Simulation summary

Calculations on a (100)-oriented eta-Ti3NiAl2N surface (outermost layer a half layer of Ti, subsurface Ti) with r2SCAN meta-GGA yield a displacement of surface titanium atoms away from the middle of the slab of -0.29 Å.